1. rhombohedral YInN2 in R-3m, #166: LDA calculated bandgap energy 1.11 eV
2. triclinic AgPbF6 in P-1, #2: r2SCAN+rVV10 total magnetic moment per atom 0.00 Bohr magnetons per atom
3. orthorhombic BaVF4 in Cmc21, #36: r2SCAN+U mean atomic volume 15.5 Å^3/atom
4. CaAs in P-62m: r2SCAN total magnetic moment per atom 0.00 Bohr magnetons per atom
5. monoclinic LiAsF4 in C2, #5: r2SCAN ρ 2.81 g/cc, energy relative to the most stable decomposition products 58 meV per atom
6. In2BP3 in I-4m2: PET-OMat-S (machine-learned potential) polycrystalline shear modulus in the Voigt-Reuss-Hill approximation 38.09 GPa, Young's modulus (Voigt–Reuss–Hill average) 98.45 GPa, elastic stiffness coefficient c11 129.3 GPa, elastic stiffness coefficient c12 38.14 GPa, elastic stiffness coefficient c13 60.25 GPa, elastic stiffness coefficient c33 141.1 GPa
7. trigonal HgCd2S3 in P3m1, #156: r2SCAN+rVV10 lowest optical phonon frequency at Γ -10 cm⁻¹, frequency of the highest optical mode at the Γ point (LO–TO splitting included) 417 cm⁻¹
8. tetragonal Sr2Ir2O5 in P4/mmm, #123: PBEsol (remark: doubtful) N(E) within ~0.2 eV of E_F 0.650 states/eV per atom